Computed values

Tl₂Fe₂Cl₇ (Cm) | HSE | maximum absolute site-projected moment within Fe spheres 3.93 μ_B | maximum absolute site-projected moment within Cl spheres 0.15 μ_B
Tl₂Cu₂PaS₄ (C2/m) | HSE | maximum absolute site-projected moment within Pa spheres 0.89 μ_B